First-principles data

crystal, symmetry, case, method, remark, result
CoNi2Cu2, "P4/nmm, no. 129", -, r2SCAN, -, shear modulus G 77 GPa; Young's modulus E 204 GPa
Sc2Pd2Si, C2/c, -, r2SCAN, -, formation energy -0.92 eV per atom
V3Rh6Ga, "P21/m, no. 11", -, r2SCAN, -, net magnetization 0.00 μB per atom
La2GaAl3, Fmmm, -, r2SCAN, -, stiffness matrix element C11 154 GPa; stiffness matrix element C12 33.9 GPa; stiffness matrix element C13 38.5 GPa; stiffness matrix element C22 92.1 GPa; stiffness matrix element C23 34.1 GPa; stiffness matrix element C33 155 GPa
HfNbW2N4, "P3m1, no. 156", -, PBEsol, -, volume 10.4 Å³/atom
LaY7O12, "I212121, no. 24", Y 3d5/2, HSE06, -, BE relative to the VBM 153.04 eV
LaCuW2O8, "P-1, no. 2", -, r2SCAN, without LO-TO splitting, ω_max(Γ) 925 cm^-1
YAl11, I41/amd, -, r2SCAN, -, resistivity–mean free path product along the worst axis 14.5 ×10⁻¹⁶ Ω m²